Computed values

tantalum dioxide (100) deposited on ruthenium dioxide (100) by r2SCAN+rVV10 -> ideal work of separation (W_sep) 3.58 J/m^2, closest atomic contact across the interface 1.81 angstrom, Φ(TaO2) − Φ(RuO2) -0.87 eV
Y5PSe4 [I4/mmm] by DFT (r2SCAN) -> bare plasma frequency ωpl 4.52 eV, root-mean-square Fermi velocity 6.79 ×10⁵ m/s, ρ0λ product 17.1 ×10⁻¹⁶ Ω m², minimum plasma frequency 3.13 eV, maximum plasma frequency 5.08 eV, ρ0λ along the best axis 13.9 ×10⁻¹⁶ Ω m²
C4Ta3Zr [Cmmm] by DFT (r2SCAN) -> formation energy -0.79 eV atom⁻¹
Ca2LiP3Zn2 [P6_3/mmc] by DFT (r2SCAN) -> mean Li Bader volume 3.3 Å3, mean Ca Bader volume 13.7 Å3, mean Zn Bader volume 14.3 Å3, mean P Bader volume 31.0 Å3
Al3As2Sb [P3m1] by DFT (r2SCAN) -> me* 0.33 m0
CoNi2Si4Ti2 [P3m1], Ni_Co^0, 36-atom cell, from the pure elements by SOGGA -> formation energy E_f -0.07 eV
Ti2MoZn [Fm-3m] by DFT (r2SCAN) -> Ti 3d partial density of states at the Fermi level per eV per Ti atom 1.18, Mo 4d partial density of states at the Fermi level per eV per Mo atom 0.55, Zn 3d partial density of states at the Fermi level per eV per Zn atom 0.031
Nb2SnTe4 [P2_1/c] by hybrid DFT (HSE06) -> theoretical bandgap energy 0.15 eV
AgPtY2 [Fm-3m] by DFT (r2SCAN) -> color coordinate L* 65, a* coordinate in CIELAB color space 15, CIELAB b* (+ yellow, − blue) 12, metric chroma C*ab 20
indium monoselenide (0001) [P6_3/mmc] grown on tetragonal barium titanate (100) by r2SCAN+rVV10 with HSE06 band edges -> valence band offset Ev(InSe) − Ev(BaTiO3) 1.56 eV, conduction band offset Ec(InSe) − Ec(BaTiO3) -0.604 eV
Co2CuPt [P4mm] by PET-OMat-S (machine-learned potential) -> bulk modulus B0 185 GPa
AlCo2Fe2GaMn2 [P-4m2], V_Mn^0 (site 2 of 2), 32-atom cell by DFT (PBEsol) (remark: doubtful) -> density of states within about 0.4 eV of the Fermi energy 0.992 states/eV per atom, spin polarisation in the vicinity of the Fermi level 35.35 %, total spin moment ms of the cell 25.59 μ_B, largest local magnetic moment (spin contribution) 2.484 μ_B
Pt2S3Se3Zr [P3m1], As_Se (site 2 of 3), 1 in 12 by rVV10 -> density of states within about 0.4 eV of the Fermi energy 0.183 states/eV per atom
MoNbSSe3 [P3m1] by DFT-LDA -> density of states within about 0.2 eV of the Fermi energy 0.470 states/eV per atom
CaGaLuO4 [Pnma] by DFT (r2SCAN) -> hole effective mass along a 1.6 m0, mh* along b 2.5 m0, hole effective mass along the c axis 3.3 m0
In2STe3Zn [P1], at 300 K by r2SCAN+rVV10 -> phonon frequency below which 50% of the heat is carried for a grain size of 100 nm 36 1/cm, phonon frequency below which 90% of the heat is carried for a grain size of 100 nm 63 1/cm
EuRu2Si2 [I4/mmm] by DFT (r2SCAN) -> size of the Ru NMR quadrupolar coupling CQ 88.5 MHz, highest zero-field quadrupole resonance frequency of the Ru nuclei 26.5 MHz, Vzz at the Si nucleus 3.24 ×10²¹ V/m², EFG asymmetry parameter η at the Si site 0.00
Zr3Co2CuAl3 [P-62m] by r2SCAN + spin-orbit coupling -> orbital contribution to the Co magnetic moment with spins oriented along the c axis 0.041 μ_B, orbital moment per Co atom (M ∥ a) 0.049 μ_B
S3SeSn2 [Pmc2_1] by DFT-LDA -> density of states within about 0.4 eV of the Fermi energy 0.121 states/eV per atom
HfSn2Zr9 [P4/mmm] by DFT (r2SCAN) -> bulk modulus B0 100 GPa
(110) L10 FeNi surface, 3.5 Å film by CHGNet 0.3.0 (machine-learned potential) -> E_surf 1.62 J/m^2
CrPd2Pt [P4/mmm] by DFT (r2SCAN) -> spectral width of the hyperbolic regime 0.00 eV, average interband contribution to Im(ε) in the 800–2500 nm range 50
Sc2Se2S [R-3m] by r2SCAN+rVV10 -> bulk modulus B0 38 GPa
CsLuTe2 [R-3m] by DFT (PBEsol) -> formation energy -1.32 eV atom⁻¹
GaSiTi [Cmcm] by DFT (r2SCAN) -> mean atomic volume 14.9 Å³/atom
STeY2 [R-3m] by DFT (r2SCAN) (remark: doubtful) -> intraband plasma energy for polarisation parallel to the c axis 1.188 eV, ρλ along the c-axis 142.2 10⁻¹⁶ Ω m²
GePdSc [P-62m] by DFT (r2SCAN) -> Sc root mean square displacement (1D RMSD) at 0 K 0.047 angstrom, Pd root mean square displacement (1D RMSD) at 0 K 0.040 angstrom, Ge root mean square displacement (1D RMSD) at 0 K 0.040 angstrom
Cu2FeSiS4 [Pmn21] by DFT (r2SCAN) -> Cu 3d electron count per atom (filled states) 9.7, centroid of the occupied Cu 3d PDOS (E_VBM = 0) -1.90 eV, Fe 3d electron count per atom (filled states) 6.4, centroid of the occupied Fe 3d PDOS (E_VBM = 0) -2.93 eV, Si 3p electron count per atom (filled states) 2.2, S 3p electron count per atom (filled states) 4.8
C2H12N2O7P2 [P-1] by r2SCAN+rVV10 shifted to the HSE06 gap -> direct absorption edge (α = 1 μm⁻¹) 8.20 eV, theoretical excess of the optical onset over the energy gap 0.66 eV, direct absorption edge (α = 10 μm⁻¹) 9.20 eV, direct optical absorption coefficient α at λ = 589 nm 0.00 per μm, maximum theoretical PV efficiency for a 0.5-micrometer-thick absorber (direct absorption only) 0.0 %
Cr2K2O8Pb [R-3m] by DFT (r2SCAN) -> Vzz at the Cr nucleus 0.70 ×10²¹ V/m², EFG asymmetry parameter η at the Cr site 0.00, size of the Cr NMR quadrupolar coupling CQ 2.55 MHz, highest zero-field quadrupole resonance frequency of the Cr nuclei 1.27 MHz
CoNa2O4Pb [I-4] by hybrid DFT (HSE06) -> theoretical bandgap energy 0.89 eV
AuAsS [Pca21], electrons by HSE06 + spin-orbit coupling -> maximum PF/τ at room temperature 6.4 ×10¹⁰ W/(m K² s), maximum PF/τ at 600 K 20 ×10¹⁰ W/(m K² s), maximum PF/τ at 900 K 37 ×10¹⁰ W/(m K² s)